DFT results

When CuAgF6 in P312, trigonal is calculated with r²SCAN, the magnetic moment is 0.00 μB per formula unit.
We ran TPSS on CoTiSr2O6 in P4/mmm, tetragonal and found that its magnetic moment is 1.24 μB/formula unit.
When Sn8CuBa15Te24 in P1, triclinic is calculated with HSEsol (remark: the magnetic order is undecided), the total magnetic moment is 1.00 μB per formula unit.
We ran r2SCAN+rVV10 on Ni4Rh in I4/m, tetragonal and found that its total spin moment is 3.97 μB/formula unit.